We ran r2SCAN shifted to the HSE06 gap on Tl2Cd2UO6 (C2/m, No. 12) and found that its refractive index at 589 nm (nearly perpendicular to the ab plane) is 2.25, its refractive index at 589 nm (at 9° from a) is 2.31 and its refractive index at 589 nm (along b) is 2.32.

When Cs2EuF5 (C2/m, No. 12) is calculated with r2SCAN shifted to the HSE06 gap, the refractive index at 589 nm (at 57° from c) is 1.45, the refractive index at 589 nm (along b) is 1.45 and the refractive index at 589 nm (at 26° from a) is 1.46.

When C-type RhP3O9 is calculated with r2SCAN shifted to the HSE06 gap, the refractive index at 589 nm (at 49° from a) is 1.76, the refractive index at 589 nm (along b) is 1.76 and the refractive index at 589 nm (at 12° from c) is 1.82.

When BiSbO3 (C2/c, No. 15) is calculated with r2SCAN shifted to the HSE06 gap, the refractive index at 589 nm (along b) is 2.38, the refractive index at 589 nm (at 42° from a) is 2.42 and the refractive index at 589 nm (at 27° from c) is 2.47.

When Sr2CePuN4 (P2/m, No. 10) is calculated with r2SCAN shifted to the HSE06 gap, the refractive index at 589 nm (along c) is 2.82, the refractive index at 589 nm (perpendicular to the bc plane) is 3.19 and the refractive index at 589 nm (along b) is 4.04.

When C8H14MgN4O8 (P2_1/c, No. 14) is calculated with r2SCAN+rVV10 shifted to the HSE06 gap, the refractive index at 589 nm (at 43° from c) is 1.47, the refractive index at 589 nm (at 33° from a) is 1.76 and the refractive index at 589 nm (along b) is 1.91.

We ran r2SCAN shifted to the HSE06 gap on CsRbOsF6 (P312, No. 149) and found that its refractive index at 589 nm (across c) is 1.46 and its refractive index at 589 nm (along c) is 1.45.

When LiTl3Mn2Cl8 (P-3m1, No. 164) is calculated with r2SCAN+U+rVV10 shifted to the HSE06 gap, the refractive index at 589 nm (across c) is 1.89 and the refractive index at 589 nm (along c) is 1.98.

When Eu2ClF3 (P-4m2, No. 115) is calculated with r2SCAN shifted to the HSE06 gap, the refractive index at 589 nm (across c) is 1.74 and the refractive index at 589 nm (along c) is 1.76.

When TlCuAsCl6 (C2, No. 5) is calculated with r2SCAN+rVV10 shifted to the HSE06 gap, the refractive index at 589 nm (nearly perpendicular to the ab plane) is 2.34, the refractive index at 589 nm (at 9° from b) is 2.36 and the refractive index at 589 nm (along a) is 3.20.

When dittmarite-type NH4CoPO4·H2O is calculated with r2SCAN+U+rVV10 shifted to the HSE06 gap, the refractive index at 589 nm (along a) is 1.64, the refractive index at 589 nm (along b) is 1.62 and the refractive index at 589 nm (along c) is 1.65.

We ran r2SCAN shifted to the HSE06 gap on Na3Mg2IrO6 (C2/m) and found that its refractive index at 589 nm (along b) is 0.10, its refractive index at 589 nm (along a) is 0.24 and its refractive index at 589 nm (perpendicular to the ab plane) is 2.72.